Calculated properties

We ran r2SCAN+rVV10 on triclinic Ag₂RbTeCl₈ [P1̄] and found that its ΔE_hull is 80 meV/atom, its cohesive energy is 2.62 eV atom⁻¹, its ρ_calc is 3.68 g/cm3 and its formation energy per atom including spin-orbit coupling is -0.936 eV atom⁻¹.
When monoclinic AgYSeS [P2₁] is calculated with r2SCAN, the ΔE_hull is 20 meV/atom, the cohesive energy is 4.61 eV atom⁻¹ and the ρ_calc is 5.50 g/cm3.
When rhombohedral Al₂TlCsCl₈ [R3̄] is calculated with r2SCAN+rVV10, the ΔE_hull is 10 meV/atom, the cohesive energy is 3.67 eV atom⁻¹, the ρ_calc is 3.10 g/cm3 and the formation energy per atom including spin-orbit coupling is -1.898 eV atom⁻¹.
We ran r2SCAN on hexagonal Ir₂K₃H₉ [P6₃/mmc] and found that its ΔE_hull is 0.0 meV/atom, its cohesive energy is 3.10 eV atom⁻¹, its ρ_calc is 4.19 g/cm3 and its formation energy per atom including spin-orbit coupling is -0.400 eV atom⁻¹.
When tetragonal Cu₂LuO₄ [I4₁/a] is calculated with r2SCAN, the ΔE_hull is 0.0 meV/atom, the cohesive energy is 5.24 eV atom⁻¹ and the ρ_calc is 8.26 g/cm3.
When monoclinic MnCaRbI₅ [C2/c] is calculated with r2SCAN+U+rVV10, the ΔE_hull is 57 meV/atom, the ρ_calc is 3.89 g/cm3 and the formation energy per atom including spin-orbit coupling is -1.382 eV atom⁻¹.
When triclinic PuNpY₂O₈ [P1̄] is calculated with r2SCAN+U, the ΔE_hull is 16 meV/atom and the ρ_calc is 8.58 g/cm3.
When orthorhombic UScS₃ [Cmcm] is calculated with r2SCAN, the ΔE_hull is 0.0 meV/atom, the cohesive energy is 5.77 eV atom⁻¹, the ρ_calc is 5.94 g/cm3 and the formation energy per atom including spin-orbit coupling is -2.079 eV atom⁻¹.
When Ce2InBr8 [C2/m] is calculated with r2SCAN+U, the ΔE_hull is 105 meV/atom and the ρ_calc is 4.55 g/cm3.
In the lab, ReCl3 (R-3m) shows a cohesive energy of 3.65 eV per atom (heats of formation), a density of 4.81 g/cm³ (298 K) and a formation enthalpy of -264 kJ/mol (298 K). We ran r2SCAN+rVV10 on rhombohedral trirhenium nonachloride [R3̄m] and found that its ΔE_hull is 0.0 meV/atom, its cohesive energy is 3.90 eV atom⁻¹, its ρ_calc is 4.77 g/cm3 and its formation energy per atom including spin-orbit coupling is -0.900 eV atom⁻¹.
We ran r2SCAN+rVV10 on monoclinic cupric selenite [P2₁/m] and found that its ΔE_hull is 34 meV/atom, its cohesive energy is 3.87 eV atom⁻¹ and its ρ_calc is 4.61 g/cm3.
We ran r2SCAN on trigonal TaSnAlO₆ [P3̄1c] and found that its ΔE_hull is 72 meV/atom, its cohesive energy is 6.23 eV atom⁻¹, its ρ_calc is 7.29 g/cm3 and its formation energy per atom including spin-orbit coupling is -2.686 eV atom⁻¹.
We ran r2SCAN+rVV10 on orthorhombic BiLa₃Te₆ [Cmc2₁] and found that its ΔE_hull is 87 meV/atom, its cohesive energy is 4.42 eV atom⁻¹, its ρ_calc is 6.23 g/cm3 and its formation energy per atom including spin-orbit coupling is -1.377 eV atom⁻¹.
We ran r2SCAN+U on Ag4NiTeO6 [P-1] and found that its ΔE_hull is 0.0 meV/atom, its ρ_calc is 7.16 g/cm3 and its formation energy per atom including spin-orbit coupling is -0.761 eV atom⁻¹.
We ran r2SCAN+rVV10 on monoclinic C₁₆H₁₄BN₆Tl [P2₁] and found that its ΔE_hull is 259 meV/atom, its cohesive energy is 5.09 eV atom⁻¹, its ρ_calc is 2.14 g/cm3 and its formation energy per atom including spin-orbit coupling is 0.008 eV atom⁻¹.
When monoclinic Zn₃NaRbO₄ [Cm] is calculated with r2SCAN, the ΔE_hull is 8 meV/atom, the cohesive energy is 3.53 eV atom⁻¹ and the ρ_calc is 4.97 g/cm3.
We ran r2SCAN+rVV10 on triclinic C₁₈H₁₁F₅ [P1̄] and found that its ΔE_hull is 292 meV/atom, its cohesive energy is 5.23 eV atom⁻¹ and its ρ_calc is 1.60 g/cm3.
When triclinic Pb₂K₃Cl₈ [P1̄] is calculated with r2SCAN+rVV10, the ΔE_hull is 107 meV/atom, the cohesive energy is 3.16 eV atom⁻¹, the ρ_calc is 2.86 g/cm3 and the formation energy per atom including spin-orbit coupling is -1.622 eV atom⁻¹.
We ran r2SCAN+rVV10 on C44H28 [P-1] and found that its ΔE_hull is 176 meV/atom, its cohesive energy is 5.57 eV atom⁻¹ and its ρ_calc is 1.36 g/cm3.
We ran r2SCAN on α-HC(NH2)2SnI3 [Amm2] and found that its ΔE_hull is 58 meV/atom, its cohesive energy is 3.35 eV atom⁻¹, its ρ_calc is 3.51 g/cm3 and its formation energy per atom including spin-orbit coupling is -0.353 eV atom⁻¹.
When Na2LiAs [P63/mmc] is calculated with r2SCAN, the ΔE_hull is 0.0 meV/atom, the cohesive energy is 2.30 eV atom⁻¹ and the ρ_calc is 2.47 g/cm3.
We ran r2SCAN+rVV10 on C18H20CuN4O6 [P-1] and found that its ΔE_hull is 265 meV/atom, its cohesive energy is 4.83 eV atom⁻¹ and its ρ_calc is 1.65 g/cm3.
We ran r2SCAN+U+rVV10 on Cr3TeI6Br [P3m1] and found that its ΔE_hull is 16 meV/atom, its ρ_calc is 5.37 g/cm3 and its formation energy per atom including spin-orbit coupling is -0.561 eV atom⁻¹.
When Ca10Si3O12(SO4)3F2 (fluorellestadite, P63/m) is measured, the density is 3.03 g/cm³. When Ca10Si3O12(SO4)3F2 [P-6] is calculated with r2SCAN, the ΔE_hull is 11 meV/atom, the cohesive energy is 5.69 eV atom⁻¹ and the ρ_calc is 3.14 g/cm3.
When cubic TaNpK₂O₆ [Fm3̄m] is calculated with r2SCAN, the ΔE_hull is 33 meV/atom, the cohesive energy is 6.04 eV atom⁻¹, the ρ_calc is 6.94 g/cm3 and the formation energy per atom including spin-orbit coupling is -2.952 eV atom⁻¹.
When triclinic Sn₂ScTlCl₈ [P1̄] is calculated with r2SCAN+rVV10, the ΔE_hull is 35 meV/atom, the cohesive energy is 3.63 eV atom⁻¹, the ρ_calc is 3.95 g/cm3 and the formation energy per atom including spin-orbit coupling is -1.607 eV atom⁻¹.
When trigonal Ra₃Te₂Se [P3̄m1] is calculated with r2SCAN+rVV10, the ΔE_hull is 10 meV/atom, the cohesive energy is 4.19 eV atom⁻¹, the ρ_calc is 6.33 g/cm3 and the formation energy per atom including spin-orbit coupling is -2.067 eV atom⁻¹.
We ran r2SCAN on CaMgSnO4 [Imma] and found that its ΔE_hull is 68 meV/atom, its cohesive energy is 5.20 eV atom⁻¹, its ρ_calc is 4.48 g/cm3 and its formation energy per atom including spin-orbit coupling is -2.564 eV atom⁻¹.
When monoclinic AlFe₂Cl₈ [C2/m] is calculated with r2SCAN+U+rVV10, the ΔE_hull is 133 meV/atom and the ρ_calc is 2.56 g/cm3.
We ran r2SCAN+U on orthorhombic MnOF [Imma] and found that its ΔE_hull is 36 meV/atom and its ρ_calc is 3.99 g/cm3.
We ran r2SCAN+rVV10 on monoclinic SrNaRbBr₄ [P2₁/m] and found that its ΔE_hull is 93 meV/atom, its cohesive energy is 3.45 eV atom⁻¹ and its ρ_calc is 3.45 g/cm3.
When triclinic AlMnO₃ [P1̄] is calculated with r2SCAN+U, the ΔE_hull is 45 meV/atom and the ρ_calc is 4.58 g/cm3.